{"compound": "HfTe5", "space_group": "Cmcm", "system": "scheme: MBD-FI, parts: layers", "method": "HSE06+TS (on r2SCAN+D4's structures)", "exfoliation energy from HSE06 with the Tkatchenko–Scheffler correction [meV Å⁻²]": 18.22}
{"compound": "monoclinic K2NiCr2Se6", "space_group": "C2/m", "method": "DFT (r2SCAN)", "formation enthalpy [eV/atom]": -0.88}
{"compound": "tetragonal Zn2PI", "space_group": "I-42d", "method": "hybrid DFT (HSE06)", "theoretical lowest direct bandgap [eV]": 2.85, "theoretical SOC-corrected band gap [eV]": 2.68}
{"compound": "tetragonal SrCuIn6", "space_group": "P4/mmm", "method": "DFT (r2SCAN)", "Drude plasma energy ħΩ_p [eV]": 4.77, "root-mean-square Fermi velocity [×10⁵ m/s]": 9.44, "product of electrical resistivity ρ and carrier mean free path λ [×10⁻¹⁶ Ω m²]": 21.6, "minimum plasma energy ħω_p [eV]": 3.92, "maximum Drude plasma frequency [eV]": 5.15, "electrical resistivity times electron mean free path (ρ·λ) for transport along the best axis [×10⁻¹⁶ Ω m²]": 19.0}
{"compound": "Fm-3m Co2MnSi(111) on P-3m1 La2O2S(0001)", "method": "r2SCAN+rVV10", "remark": "this method failed a lab check: work of separation", "work of interfacial separation [J m⁻²]": 2.27}
{"compound": "tetragonal MnRh4Zn2Sn", "space_group": "P4/mmm", "method": "DFT (r2SCAN)", "principal component of the electric field gradient at the manganese site [×10²¹ V/m²]": -0.11, "asymmetry parameter η of the Mn EFG tensor": 0.65, "size of the Mn NMR quadrupolar coupling CQ [MHz]": 0.908, "position of the highest-frequency peak in the manganese NQR spectrum [MHz]": 0.255, "principal component of the electric field gradient at the rhodium site [×10²¹ V/m²]": 1.51, "asymmetry parameter η of the Rh EFG tensor": 0.44}
{"compound": "tetragonal CdFePa2O8", "space_group": "I-4", "method": "DFT (r2SCAN)", "Pa 5f electron count per atom (filled states)": 1.4, "normalized first moment of the occupied Pa 5f projected density of states about the VBM [eV]": -2.05, "O 2p electron count per atom (filled states)": 4.7, "normalized first moment of the occupied O 2p projected density of states about the VBM [eV]": -2.35}
{"compound": "triclinic Tl2Mn(H2P2O7)2·2H2O", "space_group": "P-1", "method": "r2SCAN+U", "energy above the hull (EAH) [meV atom⁻¹]": 0.0, "ρ_calc [g/cm³]": 3.72, "formation energy with SOC [eV/atom]": -1.815}